Simulation summary

Er5C2Br9 [No. 14] / r2SCAN+rVV10 / unit-cell volume: 1743 Å³ / number of atoms in the cell: 64
SrCaB4C4 [No. 97] / r2SCAN+rVV10 / unit-cell volume: 224.1 Å³ / number of atoms in the cell: 20 / volume per atom: 11.21 Å³
Na4Ni2AlGaF14 [No. 12] / PET-OMat-S+D3(BJ) (machine-learned potential) (remark: not the ground state) / unit-cell volume (44 atoms): 539.6 Å³ / volume per atom: 12.26 Å³
anatase titanium dioxide [No. 141] / hybrid DFT (HSE06) / unit-cell volume: 135.6 Å³ / number of atoms in the cell: 12 / volume per atom: 11.30 Å³